Within DFT-r2SCAN, Ba2Nb2O7 in Cmc21, No. 36 (at T = 600 K) is found to have an intragranular κ_lat along the a axis (grain size 100 nm) of 2.5 W m⁻¹ K⁻¹, a lattice thermal conductivity along the b axis within a single 100 nm grain of 0.86 W m⁻¹ K⁻¹ and a lattice thermal conductivity along the c axis within a single 100 nm grain of 1.3 W m⁻¹ K⁻¹.
MgGe2O5 in P-1, No. 2 (at T = 300 K) was studied in DFT-r2SCAN, where its intragranular κ_lat along the a axis (grain size 100 nm) equals 5.9 W m⁻¹ K⁻¹, its lattice thermal conductivity along the b axis within a single 100 nm grain equals 5.8 W m⁻¹ K⁻¹ and its lattice thermal conductivity along the c axis within a single 100 nm grain equals 5.7 W m⁻¹ K⁻¹.
Mn2FeNbO6 in R3 (at 600 K) was studied in r2SCAN+U, where its intragranular κ_lat along the a axis (grain size 100 nm) equals 2.5 W m⁻¹ K⁻¹, its lattice thermal conductivity along the b axis within a single 100 nm grain equals 2.5 W m⁻¹ K⁻¹ and its lattice thermal conductivity along the c axis within a single 100 nm grain equals 2.2 W m⁻¹ K⁻¹.
Within DFT-r2SCAN, ZnScInS4 in Imma, No. 74 (at T = 600 K) is found to have an intragranular κ_lat along the a axis (grain size 100 nm) of 2.0 W m⁻¹ K⁻¹, a lattice thermal conductivity along the b axis within a single 100 nm grain of 1.6 W m⁻¹ K⁻¹ and a lattice thermal conductivity along the c axis within a single 100 nm grain of 1.6 W m⁻¹ K⁻¹.
Within DFT-r2SCAN, Ca2WN3 in P-1, No. 2 (at T = 300 K) is found to have an intragranular κ_lat along the a axis (grain size 100 nm) of 2.1 W m⁻¹ K⁻¹, a lattice thermal conductivity along the b axis within a single 100 nm grain of 2.6 W m⁻¹ K⁻¹ and a lattice thermal conductivity along the c axis within a single 100 nm grain of 2.4 W m⁻¹ K⁻¹.
ordered Hf0.5Zr0.5O2 in P21/c, No. 14 (at T = 300 K) was studied in DFT-r2SCAN, where its intragranular κ_lat along the a axis (grain size 100 nm) equals 8.8 W m⁻¹ K⁻¹, its lattice thermal conductivity along the b axis within a single 100 nm grain equals 7.9 W m⁻¹ K⁻¹ and its lattice thermal conductivity along the c axis within a single 100 nm grain equals 9.7 W m⁻¹ K⁻¹.
Within r2SCAN+U, ZnMn2O6 in P-31m, No. 162 (at T = 600 K) (remark: metallic, and in good metals electrons carry most of the heat; the lattice part leaves out scattering by electrons, so may be too high) is found to have an intragranular κ_lat along the a axis (grain size 100 nm) of 3.4 W m⁻¹ K⁻¹, a lattice thermal conductivity along the b axis within a single 100 nm grain of 3.4 W m⁻¹ K⁻¹ and a lattice thermal conductivity along the c axis within a single 100 nm grain of 1.8 W m⁻¹ K⁻¹.
Within r2SCAN+U, Ag2MgMnO4 in P2/m, No. 10 (at T = 600 K) is found to have an intragranular κ_lat along the a axis (grain size 100 nm) of 6.1 W m⁻¹ K⁻¹, a lattice thermal conductivity along the b axis within a single 100 nm grain of 11 W m⁻¹ K⁻¹ and a lattice thermal conductivity along the c axis within a single 100 nm grain of 7.2 W m⁻¹ K⁻¹.
CuGaRhO4 in P4122, No. 91 (at T = 600 K) was studied in DFT-r2SCAN, where its intragranular κ_lat along the a axis (grain size 100 nm) equals 2.1 W m⁻¹ K⁻¹, its lattice thermal conductivity along the b axis within a single 100 nm grain equals 2.1 W m⁻¹ K⁻¹ and its lattice thermal conductivity along the c axis within a single 100 nm grain equals 1.9 W m⁻¹ K⁻¹.
Within DFT-r2SCAN, Sm4Si2O7S3 in I41/amd, No. 141 (at T = 300 K) is found to have an intragranular κ_lat along the a axis (grain size 100 nm) of 1.3 W m⁻¹ K⁻¹, a lattice thermal conductivity along the b axis within a single 100 nm grain of 1.3 W m⁻¹ K⁻¹ and a lattice thermal conductivity along the c axis within a single 100 nm grain of 1.0 W m⁻¹ K⁻¹.
Bi2FeInO6 in R3, No. 146 (at T = 300 K) was studied in r2SCAN+U, where its intragranular κ_lat along the a axis (grain size 100 nm) equals 2.2 W m⁻¹ K⁻¹, its lattice thermal conductivity along the b axis within a single 100 nm grain equals 2.2 W m⁻¹ K⁻¹ and its lattice thermal conductivity along the c axis within a single 100 nm grain equals 2.0 W m⁻¹ K⁻¹.
BaNiP2O7 in P-1, No. 2 (at T = 600 K) was studied in r2SCAN+U, where its intragranular κ_lat along the a axis (grain size 100 nm) equals 1.7 W m⁻¹ K⁻¹, its lattice thermal conductivity along the b axis within a single 100 nm grain equals 0.79 W m⁻¹ K⁻¹ and its lattice thermal conductivity along the c axis within a single 100 nm grain equals 1.1 W m⁻¹ K⁻¹.
Within DFT-r2SCAN, SmMnSbO in P4/nmm, No. 129 (at T = 300 K) is found to have an intragranular κ_lat along the a axis (grain size 100 nm) of 5.2 W m⁻¹ K⁻¹, a lattice thermal conductivity along the b axis within a single 100 nm grain of 5.2 W m⁻¹ K⁻¹ and a lattice thermal conductivity along the c axis within a single 100 nm grain of 1.4 W m⁻¹ K⁻¹.
CaB2S4 in Cccm, No. 66 (at T = 600 K) was studied in DFT-r2SCAN, where its intragranular κ_lat along the a axis (grain size 100 nm) equals 7.7 W m⁻¹ K⁻¹, its lattice thermal conductivity along the b axis within a single 100 nm grain equals 1.9 W m⁻¹ K⁻¹ and its lattice thermal conductivity along the c axis within a single 100 nm grain equals 1.6 W m⁻¹ K⁻¹.
zircon-type CeSiO4 (at T = 300 K) was studied in DFT-r2SCAN, where its intragranular κ_lat along the a axis (grain size 100 nm) equals 6.9 W m⁻¹ K⁻¹, its lattice thermal conductivity along the b axis within a single 100 nm grain equals 6.9 W m⁻¹ K⁻¹ and its lattice thermal conductivity along the c axis within a single 100 nm grain equals 8.2 W m⁻¹ K⁻¹.
MoSeS in P-3m1, No. 164 (at T = 300 K) was studied in r2SCAN+rVV10, where its intragranular κ_lat along the a axis (grain size 100 nm) equals 28 W m⁻¹ K⁻¹, its lattice thermal conductivity along the b axis within a single 100 nm grain equals 28 W m⁻¹ K⁻¹ and its lattice thermal conductivity along the c axis within a single 100 nm grain equals 0.66 W m⁻¹ K⁻¹.